DFT results

Task: estimate the DFT (PBEsol) result for SnO2 in C2/m.
Answer: unit cell volume 254.6 Å³, number of formula units Z 6 and volume per atom 14.14 Å³